Calculated properties

formula; symmetry; functional; Im ε_inter at ħω = 0.5 eV; Im ε_inter at ħω = 0.75 eV; Im ε_inter at ħω = 1 eV; Im ε_inter at ħω = 1.25 eV; Im ε_inter at ħω = 1.5 eV; Im ε_inter at ħω = 2 eV
LaMgZn2Ge2; P-3m1; DFT-r2SCAN; 27; 23; 25; 24; 22; 21
Ni2Pt3Y; P6/mmm, No. 191; DFT-r2SCAN; 66; 73; 51; 42; 31; 19